When monoclinic InN6ScZr4 (space group C2/m) is calculated with PBEsol, the cell volume is 284.4 Å³ and the number of formula units Z is 2.

We ran r2SCAN on Ta (space group Im-3m) and found that its cell volume is 36.21 Å³ and its number of atoms in the cell is 2.